{"formula": "LuPO4(110) with a SiO2(101) (P41212) overlayer", "xc": "r²SCAN+rVV10 with HSE06 band edges", "valence-band edge of the film above that of the substrate [eV]": -0.0274, "conduction-band edge of the film above that of the substrate [eV]": -0.762}
{"formula": "amorphous In0.7Hf0.3O1.65/4H-SiC interface", "xc": "dielectric-dependent PBE0", "remark": "a learned potential made the glass", "computed insulator bandgap Eg [eV]": 3.603}
{"formula": "Ir1 Pd3 Y4", "sg": "P4/mmm", "xc": "r²SCAN", "interband contribution to ε2 at 0.5 eV": 38, "interband contribution to ε2 at 0.75 eV": 13, "interband contribution to ε2 at 1 eV": 12, "interband contribution to ε2 at 1.25 eV": 14, "interband contribution to ε2 at 1.5 eV": 13, "interband contribution to ε2 at 2 eV": 8.6}
{"formula": "Cr4 S8 Sn1", "sg": "F-43m", "xc": "r²SCAN", "cell volume per atom [Å3/atom]": 19.7}